According to GGA-PBE, tetragonal tantalum selenide (Ta<sub>2</sub>Se<sub>5</sub>) [I4/mmm] has a volume of the unit cell of 559.6 Å³ and a number of atoms in the cell of 14. According to SevenNet-l3i5 (machine-learned potential), orthorhombic Ru<sub>2</sub>Rh<sub>3</sub>NiAl<sub>6</sub> intermetallic [Pmmm] has a volume of the conventional unit cell (12 atoms) of 159.7 Å³. At the GGA-PBEsol level, B20-type manganese monogermanide shows a unit-cell volume of 102.6 Å³ and a number of atoms in the cell of 8. According to GGA-PBEsol, orthorhombic Mg<sub>2</sub>PSb<sub>3</sub> [Cmc2<sub>1</sub>] has a unit cell volume of 735.3 Å³ and a number of formula units Z of 4.